First-principles data

Ba3ZrTi2O9 (space group P-3m1), holes by r²SCAN + spin-orbit coupling => Seebeck coefficient at 600 K and a carrier concentration of 1e+18 cm⁻³ 814 μV/K, Seebeck coefficient at 600 K and a carrier concentration of 1e+19 cm⁻³ 615 μV/K, Seebeck coefficient at 600 K and a carrier concentration of 1e+20 cm⁻³ 417 μV/K, Seebeck coefficient at 600 K and a carrier concentration of 1e+21 cm⁻³ 220 μV/K
potassium lead oxide (K$_6$Pb$_2$O$_5$) (space group P-1, No. 2) by r2SCAN => nearest-neighbour bond length d(Pb–O) 2.15 angstrom, nearest-neighbour bond length d(K–O) 2.58 angstrom
CuCrAs$_2$S$_6$ (space group P-31c, No. 163) by r²SCAN+rVV10 => E$_f$ -0.28 eV/atom
NbMoCr2N2 (space group P4mm), neutral N vacancy (next to 1 Cr, 4 Mo and 1 Nb), 24-atom cell by LAK => DOS within ~0.4 eV of E$_F$ 0.432 states/eV per atom